Computed values

- CaAl$_2$/AlGaN$_2$(0001) interface: r2SCAN with HSE06 band edges (remark: this method failed its lab check) φ$_{Bn}$ 1.21 eV, φ$_{Bp}$ 2.97 eV
- Ba$_5$Sr [Cm]: r²SCAN N_5d(E$_F$) of Ba in states/(eV·Ba atom) 0.32, N_4d(E$_F$) of Sr in states/(eV·Sr atom) 0.22
- FeCo$_3$Ga$_2$ [P$\bar{3}$m1], (10$\bar{1}$0) face, top layer Co$_2$Ga$_2$, then FeCo$_2$Ga: r²SCAN electron work function 4.5 eV
- tetragonal barium molybdate, uniaxial strain ε = +1.6% along [100]: DD-r2SCANH calculated direct gap E$_g$,dir 7.020 eV [experimental value: unstrained BaMoO4 (scheelite, I41/a): optical gap = 4.47 eV (powder, ball-milled 30 min at 850 rpm, crystallite size 27 nm, UV-Vis absorption)]
- Al$_2$SbAs [P$\bar{4}$m2]: r2SCAN+rVV10 volumetric mass density 4.03 g/cm3, energy above the convex hull of competing phases 37 meV/atom, cohesive energy 3.72 eV atom⁻¹
- CsVMo2O8 [P-3m1]: r2SCAN+U and HSE06 ν of the strongest IR band 802 1/cm, highest infrared intensity among the vibrational modes 7272 km/mol, ΣI_IR 11202 km/mol, highest polar longitudinal optical phonon frequency 966 1/cm
- Li$_6$SrBi$_2$Te [R3m], temperature: 600, bands: hse06, carriers: electrons, doping: 19: r2SCAN's bands fitted to HSE06's (with spin-orbit coupling) input bandgap (HSE06+SOC) 0.58 eV
- amorphous Sb23Te61Se16: r2SCAN with HSE06's shift (remark: a learned potential made the glass) refractive index at 1550 nm 4.833
- CaPtCuGe$_2$ [I$\bar{4}$m2]: r²SCAN N_3d(E$_F$) of Ca in states/(eV·Ca atom) 0.36, N_5d(E$_F$) of Pt in states/(eV·Pt atom) 0.40, N_3d(E$_F$) of Cu in states/(eV·Cu atom) 0.16, N_4s(E$_F$) of Ge in states/(eV·Ge atom) 0.049, N_4p(E$_F$) of Ge in states/(eV·Ge atom) 0.44
- a-LaTiZrO$_x$ (La:Ti:Zr = 37:32:31): r2SCAN+rVV10 (remark: a learned potential made the glass) gravimetric density 5.299 g/cm3, elastic modulus 98.107 GPa, mean number of nearest neighbours around a cation 6.349, average bond length d$_{avg}$ 2.225 Å, ΔE$_{form}$ -3.625 eV atom⁻¹
- ScMg$_8$Au$_6$ [R$\bar{3}$]: r²SCAN hyperbolic bandwidth 0.00 eV, avg. Im ε$_{inter}$ for λ from 800 to 2500 nm 34
- YCo3B2 [P6/mmm], at 15 GPa: r²SCAN softest optical mode frequency at q = 0 (negative if unstable) 181.4 1/cm